Calculated properties

crystal; symmetry; case; functional; remark; result
Ba3SiO5; P-43m; -; HSE06+BSE; -; "reflectance at 589 nm 10.35 %; 589 nm refractive index 1.949"
rhombohedral BiAlO3; -; substitutional selenium on the aluminum site (SeAl), sublattice concentration 1/8; GGA-PBEsol; -; "reflectance at 589 nm 19.26 %; 589 nm refractive index 2.558; optical extinction coefficient at a wavelength of 589 nm 0.120; 193 nm refractive index 2.137; optical extinction coefficient at a wavelength of 193 nm 1.973"
InB4N3P2; R3m; -; r²SCAN; -; "reflectance at 589 nm 21.19 %; 589 nm refractive index 2.686; optical extinction coefficient at a wavelength of 589 nm 0.217; 193 nm refractive index 3.216; optical extinction coefficient at a wavelength of 193 nm 1.492"
Mn2FePtPd2; P4mm; [110] axis strained uniaxially by -1.5%; r²SCAN; not the ground state; "reflectance at 589 nm 55.22 %; 589 nm refractive index 2.332; optical extinction coefficient at a wavelength of 589 nm 3.119; 193 nm refractive index 1.088; optical extinction coefficient at a wavelength of 193 nm 1.859"
V5Ir; Cmmm; at a pressure of 8 GPa; BEEF-vdW; -; "reflectance at 589 nm 61.44 %; 589 nm refractive index 3.443; optical extinction coefficient at a wavelength of 589 nm 3.996; 193 nm refractive index 1.050; optical extinction coefficient at a wavelength of 193 nm 2.553"
Hg2Ge2TeSe; P21/m; -; GGA-PBEsol; -; "reflectance at 589 nm 67.35 %; 589 nm refractive index 3.389; optical extinction coefficient at a wavelength of 589 nm 4.718; 193 nm refractive index 0.831; optical extinction coefficient at a wavelength of 193 nm 1.685"
AuSbAs; P213; -; SCAN; -; "reflectance at 589 nm 60.99 %; 589 nm refractive index 3.994; optical extinction coefficient at a wavelength of 589 nm 4.002; 193 nm refractive index 1.110; optical extinction coefficient at a wavelength of 193 nm 1.973"
NbIr; P2/m; -; r²SCAN; -; "reflectance at 589 nm 55.66 %; 589 nm refractive index 3.681; optical extinction coefficient at a wavelength of 589 nm 3.361; 193 nm refractive index 1.439; optical extinction coefficient at a wavelength of 193 nm 2.839"
ScNiCr2O6; R3; -; GGA-PBEsol; not the ground state; "reflectance at 589 nm 25.33 %; 589 nm refractive index 2.796; optical extinction coefficient at a wavelength of 589 nm 0.753; 193 nm refractive index 1.958; optical extinction coefficient at a wavelength of 193 nm 1.374"
TiNb3S8; P-3m1; -; rMS-RPBEl; -; "reflectance at 589 nm 38.59 %; 589 nm refractive index 2.059; optical extinction coefficient at a wavelength of 589 nm 2.014; 193 nm refractive index 1.730; optical extinction coefficient at a wavelength of 193 nm 2.098"
MoCl3; Pm-3m; at 0.5 GPa; r²SCAN; doubtful: two programs disagree under PBEsol; "reflectance at 589 nm 20.43 %; 589 nm refractive index 0.418; optical extinction coefficient at a wavelength of 589 nm 0.300; optical extinction coefficient at a wavelength of 193 nm 1.484"
Cr7Si; Pm-3; -; r²SCAN; -; "reflectance at 589 nm 64.81 %; 589 nm refractive index 4.202; optical extinction coefficient at a wavelength of 589 nm 4.551; 193 nm refractive index 1.185; optical extinction coefficient at a wavelength of 193 nm 2.546"
Sc2Au; I4/mmm; -; TPSS; -; "reflectance at 589 nm 56.93 %; 589 nm refractive index 1.860; optical extinction coefficient at a wavelength of 589 nm 3.016; 193 nm refractive index 1.617; optical extinction coefficient at a wavelength of 193 nm 2.501"
AsP3; R3m; -0.75% biaxial strain parallel to (0001); r2SCAN+D3(BJ); -; "reflectance at 589 nm 31.99 %; 589 nm refractive index 3.505; optical extinction coefficient at a wavelength of 589 nm 0.567; 193 nm refractive index 1.556; optical extinction coefficient at a wavelength of 193 nm 2.398"
CoGe; P63/mmc; -; r²SCAN; -; "reflectance at 589 nm 46.26 %; 589 nm refractive index 2.131; optical extinction coefficient at a wavelength of 589 nm 2.461; 193 nm refractive index 1.407; optical extinction coefficient at a wavelength of 193 nm 2.597"
Hf2Ga; I4/mcm; -; rVV10; -; "reflectance at 589 nm 42.84 %; 589 nm refractive index 3.053; optical extinction coefficient at a wavelength of 589 nm 2.222; 193 nm refractive index 2.228; optical extinction coefficient at a wavelength of 193 nm 2.806"